Computed values

CoTiZr in P21/m, monoclinic / r2SCAN / colour CIELAB (L*) 78 / colour CIELAB (a*) 0.00 / colour CIELAB (b*) 1 / colour CIELAB (C*) 2
TiMn in Pm-3m / r2SCAN / colour CIELAB (L*) 73 / colour CIELAB (a*) 0.00 / colour CIELAB (b*) -3 / colour CIELAB (C*) 3